Compound & Symmetry & Case & Functional & Remark & Result \\
\hline
SrSiP2 & I-42d & electrons & HSE06+SOC & - & max. power factor/τ (T = 300 K) 30 ×10¹⁰ W/(m K² s); max. power factor/τ (T = 600 K) 58 ×10¹⁰ W/(m K² s); max. power factor/τ (T = 900 K) 69 ×10¹⁰ W/(m K² s) \\
1T-ZrS2 & P-3m1 & electrons & r²SCAN+SOC & The undoped crystal's own electrons and holes change the coefficient by 10 μV/K or more up to 10¹⁸ per cm³ at 900 K, and the second set's often at heavier doping and lower temperature too. Those values hang on the gap, and on giving electrons and holes the same relaxation time. r2SCAN usually makes a gap too narrow. HSE06 gives these bands a gap of 1.66 eV & max. power factor/τ (T = 300 K) 23 ×10¹⁰ W/(m K² s); max. power factor/τ (T = 600 K) 66 ×10¹⁰ W/(m K² s); max. power factor/τ (T = 900 K) 110 ×10¹⁰ W/(m K² s) \\
AgAlS$_2$ & P3m1, No. 156 & electrons in the conduction band & HSE06+SOC & - & max. power factor/τ (T = 300 K) 21 ×10¹⁰ W/(m K² s); max. power factor/τ (T = 600 K) 52 ×10¹⁰ W/(m K² s); max. power factor/τ (T = 900 K) 83 ×10¹⁰ W/(m K² s) \\
Sr4RhTaO8 & Cmmm & electrons & r²SCAN+SOC & - & largest ratio of power factor to scattering time at 900 K with a thermopower of at least 100 μV/K in magnitude 26 ×10¹⁰ W/(m K² s) \\
BiTeSe & C2/m, No. 12 & hole carriers & HSE06+SOC & - & max. power factor/τ (T = 300 K) 20 ×10¹⁰ W/(m K² s); max. power factor/τ (T = 600 K) 48 ×10¹⁰ W/(m K² s); max. power factor/τ (T = 900 K) 70 ×10¹⁰ W/(m K² s) \\
Cs3SiF7 & P4/mbm & holes & r²SCAN+SOC & - & max. power factor/τ (T = 300 K) 36 ×10¹⁰ W/(m K² s); max. power factor/τ (T = 600 K) 46 ×10¹⁰ W/(m K² s); max. power factor/τ (T = 900 K) 48 ×10¹⁰ W/(m K² s) \\
NaBN$_2$H$_6$ & P2$_1$/c, No. 14 & electrons in the conduction band & HSE06+SOC & - & max. power factor/τ (T = 300 K) 9.7 ×10¹⁰ W/(m K² s); max. power factor/τ (T = 600 K) 22 ×10¹⁰ W/(m K² s); max. power factor/τ (T = 900 K) 31 ×10¹⁰ W/(m K² s) \\
HoP$_5$ & P2$_1$/m, No. 11 & electrons in the conduction band & hybrid DFT (HSE06) & - & max. power factor/τ (T = 300 K) 3.9 ×10¹⁰ W/(m K² s); max. power factor/τ (T = 600 K) 10 ×10¹⁰ W/(m K² s); max. power factor/τ (T = 900 K) 20 ×10¹⁰ W/(m K² s) \\
BaCaMgAsP & Cmc2$_1$, No. 36 & electrons in the conduction band & HSE06+SOC & - & max. power factor/τ (T = 300 K) 3.6 ×10¹⁰ W/(m K² s); max. power factor/τ (T = 600 K) 12 ×10¹⁰ W/(m K² s); max. power factor/τ (T = 900 K) 25 ×10¹⁰ W/(m K² s) \\
Ba$_2$MgC$_6$O$_6$N$_6$ & R$\bar{3}$, No. 148 & electrons in the conduction band & HSE06+SOC & - & max. power factor/τ (T = 300 K) 12 ×10¹⁰ W/(m K² s); max. power factor/τ (T = 600 K) 18 ×10¹⁰ W/(m K² s); max. power factor/τ (T = 900 K) 20 ×10¹⁰ W/(m K² s) \\
valentinite (Sb$_2$O$_3$) & - & electrons in the conduction band & HSE06+SOC & - & max. power factor/τ (T = 300 K) 5.6 ×10¹⁰ W/(m K² s); max. power factor/τ (T = 600 K) 16 ×10¹⁰ W/(m K² s); max. power factor/τ (T = 900 K) 29 ×10¹⁰ W/(m K² s) \\
Ba$_6$SrZr(BO$_3$)$_6$ & R$\bar{3}$, No. 148 & hole carriers & HSE06+SOC & The holes are so heavy that they may hop rather than move in bands, which the calculation assumes & max. power factor/τ (T = 300 K) 7.6 ×10¹⁰ W/(m K² s); max. power factor/τ (T = 600 K) 7.9 ×10¹⁰ W/(m K² s); max. power factor/τ (T = 900 K) 7.8 ×10¹⁰ W/(m K² s) \\